DFT results

HSE gives CuInGeSe4 in I-4 a HSE06 birefringence at 248 nm of 0.229 and an index of refraction at λ = 248 nm (HSE06) of 3.03.